With r2SCAN+rVV10, we obtain for Al2GeTe4 (space group R-3m) a conventional cell volume (hexagonal axes, 21 atoms) of 652.5 Å³.

Calculations on PbBiTeI3 (space group P-4m2) with r2SCAN+rVV10 yield a conventional cell volume of 992.4 Å³, a number of atoms in the cell of 24 and a volume per atom of 41.35 Å³.